Within r²SCAN+rVV10, InSnBi (No. 62) is found to have a cell volume of 349.2 Å³, a number of atoms in the cell of 12 and a volume per atom of 29.10 Å³. HfZr2TiO8 (P-4m2) was studied in SevenNet-0 (machine-learned potential), where its cell volume (12 atoms) equals 134.3 Å³ and its volume per atom equals 11.19 Å³. Co2NiPd2Pt5Cu6 (No. 1) was studied in EAM (force field), where its cell volume (Z = 1) equals 208.0 Å³. Sc2C (P63mc) was studied in r²SCAN, where its cell volume (6 atoms) equals 107.1 Å³. half-Heusler HfPtGe was studied in r²SCAN, where its cell volume equals 230.1 Å³ and its number of formula units Z equals 4. Within optB88-vdW, Sr2PtH4 (I4/mmm) is found to have a cell volume of 207.1 Å³, a number of formula units Z of 2 and a volume per atom of 14.79 Å³. MgLaYO4 (I4mm) was studied in LDA, where its cell volume equals 171.2 Å³, its number of formula units Z equals 2 and its volume per atom equals 12.23 Å³. BiAlO3 (No. 160) was studied in MACE-MPA-0 (machine-learned potential), where its cell volume (hexagonal axes) equals 176.1 Å³, its number of atoms in the cell equals 15 and its volume per atom equals 11.74 Å³. Within r²SCAN+SOC, Cd3HgF8 (Pm) is found to have a cell volume of 146.7 Å³, a number of formula units Z of 1 and a volume per atom of 12.22 Å³. Within optB88-vdW, PtGeS2Se (C2/m) is found to have a cell volume (Z = 4) of 467.0 Å³ and a volume per atom of 23.35 Å³. Ga4AlP3As2 (No. 44) was studied in GFN1-xTB (tight binding), where its cell volume equals 454.6 Å³, its number of atoms in the cell equals 20 and its volume per atom equals 22.73 Å³. Within LDA, FeRh3Al2 (No. 123) is found to have a cell volume of 76.71 Å³, a number of formula units Z of 1 and a volume per atom of 12.78 Å³. Within SevenNet-0 (machine-learned potential), Nb2AlC (R3m) is found to have a cell volume (hexagonal axes) of 178.1 Å³, a number of atoms in the cell of 12 and a volume per atom of 14.84 Å³. Within LDA, KNa2P (No. 59) is found to have a cell volume (Z = 2) of 207.3 Å³. Within r²SCAN, K2NaLi(O2)2 (C2) is found to have a cell volume of 226.7 Å³, a number of formula units Z of 2 and a volume per atom of 14.17 Å³. MoAl5 (No. 182) was studied in r²SCAN, where its cell volume (12 atoms) equals 181.5 Å³. TlScSe2 (No. 194) was studied in r²SCAN, where its cell volume (8 atoms) equals 208.7 Å³ and its volume per atom equals 26.09 Å³. WTeO6 (No. 25) was studied in GGA-PBEsol, where its cell volume equals 109.5 Å³, its number of atoms in the cell equals 8 and its volume per atom equals 13.68 Å³. Within r²SCAN, LaAl4Si3 (P-6m2) is found to have a cell volume of 153.9 Å³ and a number of formula units Z of 1. TiSnSe2Te2 (No. 12) was studied in PET-MAD-S 1.6 (machine-learned potential) (remark: doubtful: it relaxed to a cell whose proportions differ from the given one's by over 8%), where its cell volume equals 351.0 Å³, its number of formula units Z equals 2 and its volume per atom equals 29.25 Å³. Within PET-OMAD-S (machine-learned potential), La6P2Se3S (C2) is found to have a cell volume of 641.3 Å³ and a number of formula units Z of 2. Zr2O (No. 164) was studied in HSE, where its cell volume equals 47.65 Å³ and its number of formula units Z equals 1. AcHf2N3 (No. 164) was studied in GGA-PBEsol, where its cell volume (Z = 1) equals 81.90 Å³. Within PET-OMat-S (machine-learned potential), Pb5S2Se3 (Immm) is found to have a cell volume of 576.8 Å³ and a number of formula units Z of 2.